InAl4As4Sb(11-20) slab (space group R3m), 6.2 Å film by SG4 (remark: doubtful: it includes the strain energy of another functional's geometry) -> E_surf 0.68 J/m^2
Ag2Au3Sb (space group Cmmm) by r²SCAN -> intraband plasma frequency 6.32 eV, RMS Fermi velocity 10.3 ×10⁵ m/s, ρ0λ product 13.1 ×10⁻¹⁶ Ω m², ħω_p,min 5.87 eV, max. plasma freq. 6.64 eV, product of bulk resistivity and mean free path (ρ0λ) along the optimal axis 12.1 ×10⁻¹⁶ Ω m²
MgZnGa (space group P63mc) by linear response in r2SCAN -> electron-phonon mass enhancement parameter λ 0.58
Sb2SSeTe (space group C2/m) by r2SCAN+D4+SOC (remark: doubtful: it includes the strain energy of another functional's geometry) -> formation enthalpy -0.24 eV/atom